First-principles data

compound & symmetry & case & theory & remark & result \\
\hline
Cu2CdSiS4 & Pmn21 & at 2.5 GPa & PBEsol & - & lowest optical-branch frequency at the BZ center (negative for an imaginary mode) 45.97 cm-1 \\
Mn₂CoFe₃ & P4/mmm, tetragonal & - & PBEsol & doubtful & lowest optical-branch frequency at the BZ center (negative for an imaginary mode) 126.8 cm-1 \\
HfNb3CN2 & Imm2 & - & PBEsol & - & lowest optical-branch frequency at the BZ center (negative for an imaginary mode) 141.6 cm-1; EPC constant λ 0.612; mean free path le of conduction electrons at 300 K 4.048 nm \\
IrV₃GeSi₃ & R3, rhombohedral & - & PBEsol & - & lowest optical-branch frequency at the BZ center (negative for an imaginary mode) 123.7 cm-1 \\
ZnAu₂GeS₂Se₂ & Fmm2, orthorhombic & - & SevenNet-l3i5 (machine-learned potential) & - & lowest optical-branch frequency at the BZ center (negative for an imaginary mode) -40.84 cm-1 \\
AlLaSeS & Pm, monoclinic & (001) biaxial strain, ε∥ = +1.6%, ε⊥ = 0 & r2SCAN & - & lowest optical-branch frequency at the BZ center (negative for an imaginary mode) 117.7 cm-1 \\
SnZrO₄ & Pc, monoclinic & - & PET-OMat-S (machine-learned potential) & - & lowest optical-branch frequency at the BZ center (negative for an imaginary mode) 130.6 cm-1 \\
IrTaHf₂ & P4/mmm, tetragonal & same cell size and shape as Hf₂TaNi & optPBE-vdW & - & lowest optical-branch frequency at the BZ center (negative for an imaginary mode) 102.0 cm-1 \\